Computed values

CsTmCoS3 (Cmcm)
functional: Boltzmann equation in r2SCAN+rVV10
remark: without scattering by spins
max/min LTC anisotropy at room temperature (DFT-r2SCAN + BTE): 4.60
lowest principal lattice thermal conductivity at room temperature from the phonon Boltzmann equation with r2SCAN force constants: 1.00 W/m-K
average lattice thermal conductivity at room temperature (r2SCAN+rVV10): 2.7 W/m-K